DFT results

formula	space group	theory	nearest neighbours (C–H) [Å]	nearest neighbours (C–N) [Å]	nearest neighbours (C–C) [Å]	nearest neighbours (Co–N) [Å]
C16H6CoN10	P21/c	r2SCAN+rVV10	1.09	1.15	1.38	2.05